Computed values

La3HoO4Te2 [P4mm]
functional: r²SCAN
unit-cell volume (10 atoms): 215.0 Å³

PbSe2 [Fm-3m]
functional: TM
volume of the conventional unit cell (12 atoms): 344.7 Å³

Zr2Hf2CN3 [R-3m]
functional: r²SCAN
unit cell volume (hexagonal axes, Z = 3): 290.4 Å³

GaInAl2O6 [P-6m2]
functional: PBEsol
unit cell volume: 108.9 Å³
number of formula units Z: 1

SnPbY2O6 [R32]
functional: MACE-MPA-0+D3(BJ) (machine-learned potential)
cell volume (hexagonal axes, 30 atoms): 462.9 Å³

CsSiPTe [C2]
functional: r2SCAN+rVV10
cell volume V: 1038 Å³
number of atoms in the cell: 32
volume per atom: 32.44 Å³

Ni4VHfSi4 [Cmmm]
functional: MACE-MPA-0 (machine-learned potential)
volume of the unit cell: 261.9 Å³
number of formula units Z: 2

MgSnSe2 [P3m1]
functional: SCAN
cell volume: 111.6 Å³
number of formula units Z: 1
volume per atom: 27.90 Å³